Computed values

## Ra2PmSbO6 (Fm-3m)
r2SCAN results
remark: 4f levels left out
E_above_hull: 0.0 meV per atom
density ρ: 8.38 g/cc
heat of formation with spin-orbit effects included: -2.809 eV atom⁻¹

## Sr2Ni2GeN (Immm)
r2SCAN results
stiffness matrix element C44: 22.0 GPa
stiffness matrix element C55: 23.9 GPa
stiffness matrix element C66: 57.7 GPa

## Ti5Fe4Au (P4/mmm)
r2SCAN results
Fermi-level density of states g(E_F) in the presence of SOC: 0.68 per eV per atom

## KSeO2F (P2_1/m)
PBEsol results
remark: without LO-TO splitting
top zone-centre optical mode: 880 cm⁻¹

## NbIrAl2 (P4/mmm)
r2SCAN results
stiffness matrix element C11: 368 GPa
stiffness matrix element C12: 95.1 GPa
stiffness matrix element C13: 138 GPa
stiffness matrix element C33: 246 GPa
stiffness matrix element C44: 137 GPa
stiffness matrix element C66: 74.9 GPa

## Sb2Se3 (R-3c)
HSE06 + SOC results
relaxation-time-normalized electrical conductivity of the undoped crystal at 300 K: 0.0095 ×10¹⁸ per Ω m s
relaxation-time-normalized electrical conductivity of the undoped crystal at 600 K: 0.48 ×10¹⁸ per Ω m s
relaxation-time-normalized electrical conductivity of the undoped crystal at 900 K: 2.2 ×10¹⁸ per Ω m s

## Mg2MnSnO6 (P6_3/mcm)
r2SCAN+U+rVV10 results
maximum on-site magnetic moment: 2.58 Bohr magnetons
magnetisation μ_0M: 0.00 T
energy change from FM to the most stable non-FM ordering: -7 meV per magnetic atom

## La4TcCl5 (C2/m)
r2SCAN+rVV10 results
mean Bader charge on lanthanum atoms: 1.49 e
mean Bader charge on technetium atoms: -1.95 e
mean Bader charge on chlorine atoms: -0.80 e

## MgRuIr2Ga4 (R-3m)
r2SCAN results
per-atom electron population of the occupied Ga(4p) states: 2.3
centre of gravity of the occupied Ga 4p states with respect to the Fermi energy: -4.44 eV

## CaPdIn2 (Cmcm)
r2SCAN results
total e–ph coupling constant: 0.33
relative contribution of the three lowest phonon branches to λ: 30 %
superconducting T_c: 0.00 K
anisotropic T_c: 0.00 K
Sommerfeld constant γ including the electron-phonon factor (1 + λ): 5.0 mJ/(K² mol of formula units)
total density of states at E_F (spin up + spin down): 0.40 per eV per atom

## RbO3 (P2_1/c)
r2SCAN+U results
modulus of rigidity (G): 10 GPa
E: 25 GPa

## Li5MoBr8 (Cmmm)
r2SCAN+U results
magnetization M: 0.00 Bohr magnetons per atom